In/Si(100) stack; r2SCAN with HSE06 band edges; electron barrier height 0.641 eV; hole barrier height 0.478 eV; vs measured: In on Si: Schottky barrier for electrons = 0.66 eV (n-type Si, electrochemically deposited polycrystalline metal, I-V)